Computed values

CuF3 (space group R-3c) by r²SCAN → electron density-of-states effective mass 16 mₑ, NC (300 K) 1.5e+21 per cm³, gap to the next-higher conduction band in the same spin channel 0.00 eV, mh* 10 mₑ, hole density-of-states effective mass 16 mₑ, NV (300 K) 1.6e+21 per cm³
La2GeI2 (space group R-3m) by r2SCAN+rVV10 → electron density-of-states effective mass 2.6 mₑ, NC (300 K) 1e+20 per cm³, energy separation to the next conduction band 1.55 eV, mh* 1.2 mₑ, hole density-of-states effective mass 6.4 mₑ, NV (300 K) 4.1e+20 per cm³
SrAu2Br8 (space group I422) by r2SCAN+rVV10 → electron density-of-states effective mass 1.2 mₑ, NC (300 K) 3.3e+19 per cm³, energy separation to the next conduction band 0.70 eV, mh* 2.6 mₑ, hole density-of-states effective mass 5.6 mₑ, NV (300 K) 3.3e+20 per cm³
ordered LaI0.5Cl2.5 (space group Pm, monoclinic) by r2SCAN+rVV10 → electron density-of-states effective mass 22 mₑ, NC (300 K) 2.6e+21 per cm³, energy separation to the next conduction band 0.00 eV, mh* 2.9 mₑ, hole density-of-states effective mass 3.6 mₑ, NV (300 K) 1.7e+20 per cm³
rubidium auride oxide (space group P63/mmc, hexagonal) by r2SCAN+rVV10 → electron density-of-states effective mass 2.1 mₑ, NC (300 K) 7.7e+19 per cm³, energy separation to the next conduction band 0.12 eV, mh* 6.5 mₑ, hole density-of-states effective mass 10 mₑ, NV (300 K) 7.9e+20 per cm³
CsKNa2Li12Si4O16 (space group I4/m, tetragonal) by r²SCAN → electron density-of-states effective mass 0.54 mₑ, NC (300 K) 1e+19 per cm³, energy separation to the next conduction band 0.89 eV, mh* 5.5 mₑ, hole density-of-states effective mass 6.7 mₑ, NV (300 K) 4.3e+20 per cm³
Ca4H5Si3B5O20 (space group P1) by r²SCAN → electron density-of-states effective mass 0.54 mₑ, NC (300 K) 1e+19 per cm³, energy separation to the next conduction band 0.75 eV, mh* 9.8 mₑ, hole density-of-states effective mass 8.7 mₑ, NV (300 K) 6.5e+20 per cm³
Li4Ca2ThAs4 (space group Immm, orthorhombic) by r²SCAN → electron density-of-states effective mass 0.80 mₑ, NC (300 K) 1.8e+19 per cm³, energy separation to the next conduction band 1.16 eV, mh* 0.41 mₑ, hole density-of-states effective mass 0.85 mₑ, NV (300 K) 2e+19 per cm³
RbLuMo2O8 (space group P-3m1) by r²SCAN → electron density-of-states effective mass 2.9 mₑ, NC (300 K) 1.2e+20 per cm³, energy separation to the next conduction band 0.00 eV, mh* 9.4 mₑ, hole density-of-states effective mass 17 mₑ, NV (300 K) 1.7e+21 per cm³
TlPbPS4 (space group Pnma, orthorhombic) by r2SCAN+rVV10 → electron density-of-states effective mass 0.52 mₑ, NC (300 K) 9.4e+18 per cm³, energy separation to the next conduction band 0.06 eV, mh* 1.5 mₑ, hole density-of-states effective mass 3.9 mₑ, NV (300 K) 2e+20 per cm³
cesium silver indium chloride double perovskite (space group Fm-3m, cubic) by r2SCAN+rVV10 → electron density-of-states effective mass 0.30 mₑ, NC (300 K) 4.1e+18 per cm³, energy separation to the next conduction band 4.02 eV, mh* 0.83 mₑ, hole density-of-states effective mass 5.1 mₑ, NV (300 K) 2.9e+20 per cm³
K2BiUO6 (space group P4/m) by r²SCAN → electron density-of-states effective mass 3.5 mₑ, NC (300 K) 1.7e+20 per cm³, energy separation to the next conduction band 0.16 eV, mh* 2.6 mₑ, hole density-of-states effective mass 5.7 mₑ, NV (300 K) 3.4e+20 per cm³